formula	symmetry	functional	result
SrAu<sub>4</sub>ZnAl<sub>2</sub>	R-3m	r2SCAN	cell volume V (hexagonal axes) 473.8 Å³; number of atoms in the cell 24
SiGe3O8	C2	PBE	cell volume V 373.5 Å³; number of atoms in the cell 24
PbSb2O6	P-31m	PBE	cell volume V (9 atoms) 136.4 Å³; volume per atom 15.16 Å³
KRb3Pt2H4	P-4m2	PBEsol	cell volume V 253.0 Å³; number of formula units Z 1
Ca2AlNbO6	Fm-3m	vdW-DF-cx	cell volume V (Z = 4) 454.6 Å³
antifluorite dirubidium telluride	Fm-3m	PET-OMAD-S (machine-learned potential)	cell volume V 599.2 Å³; number of atoms in the cell 12; volume per atom 49.93 Å³
RhGeAs	P21/c	r2SCAN+rVV10	cell volume V 200.9 Å³; number of atoms in the cell 12; volume per atom 16.74 Å³
C6H8O4	P1	rVV10	cell volume V (18 atoms) 156.1 Å³
SbAs<sub>2</sub>Se<sub>6</sub>	C2/c	r2SCAN+rVV10	cell volume V (36 atoms) 911.5 Å³
HfTiSi<sub>2</sub>O<sub>8</sub>	I-4m2	r2SCAN0+SOC	cell volume V 241.6 Å³; number of formula units Z 2; volume per atom 10.07 Å³
RbKHf<sub>4</sub>Sb<sub>4</sub>ON	P4/mmm	r2SCAN	cell volume V (Z = 1) 316.3 Å³; volume per atom 26.36 Å³
SrCaPt<sub>2</sub>Ga<sub>2</sub>	P-3m1	r2SCAN	cell volume V 134.1 Å³; number of formula units Z 1; volume per atom 22.35 Å³